DFT results

With r2SCAN+rVV10 with HSE06 band edges, we obtain for In on Cd's site in CdS (space group P63mc) (site 2b at 1/3 2/3 0.17) a (+1/0) defect level above the top of the valence band of 2.14 eV and a (+1/0) defect level below the bottom of the conduction band of 0.03 eV.

With r2SCAN+U, we obtain for Cs<sub>2</sub>KTiF<sub>6</sub> (space group No. 71) a Cs-site V<sub>zz</sub> of -1.02 ×10²¹ V/m², an asymmetry parameter η of the Cs EFG tensor of 0.40, a modulus of the cesium nuclear quadrupole coupling e²Qq/h of 0.085 MHz, a position of the highest-frequency peak in the cesium NQR spectrum of 0.018 MHz, a K-site V<sub>zz</sub> of -0.21 ×10²¹ V/m² and an asymmetry parameter η of the K EFG tensor of 0.38.

With PBEsol, we obtain for C49 TiSi<sub>2</sub> (space group No. 63) a lowest optical phonon frequency at Γ (imaginary shown as negative) of 196.7 cm⁻¹.

Calculations on Ti–Zr–Ni amorphous alloy (47 at.% Ti, 27 at.% Zr and 26 at.% Ni) with r2SCAN (remark: a learned potential made the glass; this method failed its lab check) yield a thermal conductivity at 300 K of 4.83 W m⁻¹ K⁻¹, a k<sub>e</sub> (T = 300 K) of 4.16 W m⁻¹ K⁻¹ and a lattice thermal conductivity at 300 K of 0.67 W m⁻¹ K⁻¹.

Calculations on Ti<sub>8</sub>RhPd<sub>3</sub> (space group No. 123) with r2SCAN yield a distance between the nearest titanium and rhodium atoms of 2.69 Å and a distance between the nearest titanium and palladium atoms of 2.73 Å.

With r2SCAN, we obtain for MoPd7 (space group I4/mmm) a logarithmic volume derivative of the magnetic moment of 4.97 and a K of 198 GPa.

Calculations on CsTa4Te8 (space group No. 187) with r2SCAN+rVV10 yield a bulk modulus of 24 GPa.

With PBEsol, we obtain for MgPd<sub>5</sub>Hg<sub>2</sub> (space group No. 139) (remark: without LO-TO splitting) a highest optical phonon frequency at Γ of 270 cm⁻¹.

With HSE06, we obtain for Fe<sub>3</sub>CoPtNi<sub>7</sub> (space group No. 47) (-0.5% biaxial strain in the (001) plane) an average volume per atom of 12 Å³ per atom.

Calculations on a CaCuSn<sub>3</sub>(001) slab (space group No. 65) (top layer a half-occupied layer of CaSn, then CuSn<sub>2</sub>) with r2SCAN yield a surface energy γ of 0.8 J/m2.

Calculations on ZrIr2Si2 (space group P4/nmm) with r2SCAN yield a shear modulus G of 65.2 GPa, a tensile modulus of 178 GPa, a Poisson's ratio of 0.37, a density ρ of 11.2 g/cm³, a K of 222 GPa and an A^U of 0.29.

Calculations on BaCu2GeSe4 (space group I222) (+0.75% biaxial strain in the (001) plane) with PBE0 yield an average volume per atom of 27 Å³ per atom.

With r2SCAN, we obtain for ScZrGa<sub>6</sub> (space group No. 123) an energy width ΔE of the hyperbolic window of 0.00 eV and an average imaginary part of the interband relative permittivity (800–2500 nm) of 37.

With r2SCAN+rVV10, we obtain for BaAcAlTe4 (space group P21/m) a theoretical smallest direct gap of 1.42 eV and a bandgap calculated with spin–orbit coupling (SOC) of 0.97 eV.

With PET-OMat-S (machine-learned potential), we obtain for Cu<sub>3</sub>RhAl<sub>4</sub> (space group No. 229) a bulk modulus of 133 GPa.

Calculations on La2FeCuC (space group P4/mmm) with r2SCAN+SOC yield an orbital moment per Fe atom (M ∥ c) of 0.051 μ_B and an orbital magnetic moment of iron with spins along the a axis of 0.033 μ_B.